Na2CaP2S6·8H2O (C2/c), F_{O}, at (0.01, 0.04, 0.65), Wyckoff 8f, μi from equilibrium with the crystal's decomposition phases | r2SCAN+rVV10 with HSE06 band edges | formation energy with the Fermi level at midgap: 1.86 eV
HgBeSe2 (I-42d), holes in the valence band | HSE06 + spin-orbit coupling | (S²σ/τ)_max at T = 300 K subject to abs(S) ≥ 100 μV/K: 7.4 ×10¹⁰ W/(m K² s)
TiCuP2 (P4/nmm) | DFT-r2SCAN (remark: metallic, and in good metals electrons carry most of the heat) | electronic part of the thermal conductivity at 300 K derived from the electrical resistivity via the W–F law: 30 W/(m K) | B/G ratio: 1.92 | compressional wave velocity: 6.63 km/s | transverse wave speed cT: 3.68 km/s | Debye velocity: 4.10 km/s | Debye characteristic temperature: 511 K | minimum lattice thermal conductivity κ_min: 1.4 W/(m K)
dialuminum trisulfide (Al2S3) (R-3) | HSE06+BSE | n at 589 nm including e–h interaction: 2.695